DFT results

FeAl2B2 in P4/mbm
functional: PBEsol
total spin moment per formula unit: 0.08 μB

MnTi3N4 in R-3m
functional: r²SCAN
total spin moment per formula unit: 0.00 μB

ReGa2 in Fddd
functional: r²SCAN
total spin moment per formula unit: 0.47 μB

iron gallium telluride in P6_3/mmc
functional: r²SCAN
remark: the magnetic order is undecided
total spin moment per formula unit: 7.34 μB

Ta2NiBe3 in P6_3/mmc
functional: r²SCAN
total spin moment per formula unit: 1.55 μB

Pd8Zn9 in Immm
functional: r²SCAN
total spin moment per formula unit: 0.00 μB

ZrNiGeSi2 in Cmmm
functional: PBE
total spin moment per formula unit: 0.00 μB

CrNiCo4Al2 in R-3m
functional: PBEsol
remark: another spin order may be lower
total spin moment per formula unit: 5.47 μB

TlAlO2 in Pna2_1
functional: r²SCAN
total spin moment per formula unit: 0.00 μB

CaFeF5 in P21/c
functional: r²SCAN
total spin moment per formula unit: 0.00 μB

CdP4 in P21/c
functional: r²SCAN
total spin moment per formula unit: 0.00 μB

TiCuB in Cmcm
functional: r²SCAN
total spin moment per formula unit: 0.00 μB

Mo4Cr3WMn4Al4 in P-43m
functional: PBEsol
remark: another spin order may be lower
total spin moment per formula unit: 7.82 μB

Sr3SnO4 in P63mc
functional: r²SCAN
total spin moment per formula unit: 0.00 μB

Ba3CaPd3Si20 in Pm-3n
functional: r²SCAN
total spin moment per formula unit: 0.00 μB

NaAcO2 in R-3m
functional: r²SCAN
total spin moment per formula unit: 0.00 μB